{"compound": "CaCoN", "space_group": "P21/c", "method": "DFT-r2SCAN", "density [g/cm³]": 4.59, "energy above competing phases [meV/atom]": 322, "cohesive energy [eV/atom]": 4.25, "states at Fermi level [per eV per atom]": 0.09}
{"compound": "Cs3PtI", "space_group": "No. 148", "method": "DFT-PBE", "volume [Å³/atom]": 60}
{"compound": "Mg3CdS4", "space_group": "R-3m", "method": "HSEsol", "theoretical band gap [eV]": 2.8}
{"compound": "HfZr2", "space_group": "Cm", "system": "(010) surface", "method": "DFT-r2SCAN", "surface energy [J/m2]": 1.9}
{"compound": "Li3BiZn2O6", "space_group": "C2/m", "method": "DFT-HSE06", "volume [Å³/atom]": 10}
{"compound": "Cd(HCO2)(OH)", "space_group": "No. 31", "system": "start: r²SCAN", "method": "GW (G0W0@r2SCAN)", "theoretical band gap [eV]": 5.9}
{"compound": "ordered Ge0.25Si0.75", "space_group": "No. 156", "system": "uniaxial strain ∥ [0001]: -1%", "method": "Tersoff (force field)", "energy relative to the unstrained cell [meV/atom]": 1.074, "uniaxial stress, positive in tension [GPa]": -1.668}
{"compound": "ZnAu2SiSe4", "space_group": "No. 82", "method": "r2SCAN+rVV10", "density-of-states mass of the electrons [mₑ]": 0.06, "electron mass in the lightest direction [mₑ]": 0.06, "electron mass in the heaviest direction [mₑ]": 0.07, "electrons' distance to the next band at their edge [eV]": 2.02, "density-of-states mass of the holes [mₑ]": 1.37, "hole mass in the lightest direction [mₑ]": 0.52}
{"compound": "Ca3In2N4", "space_group": "No. 58", "method": "DFT-HSE06", "theoretical least direct gap [eV]": 1.66, "density [g/cm³]": 4.88}
{"compound": "NbBr2F2", "space_group": "No. 71", "method": "r2SCAN+D4", "density [g/cm³]": 4.38, "energy above competing phases [meV/atom]": -17}
{"compound": "Pb4Se3Cl2", "space_group": "No. 164", "method": "r2SCAN+rVV10", "energy of formation [eV/atom]": -0.9}
{"compound": "Rb2ZrI6", "space_group": "No. 225", "method": "DFT-PBE", "volume [Å³/atom]": 46}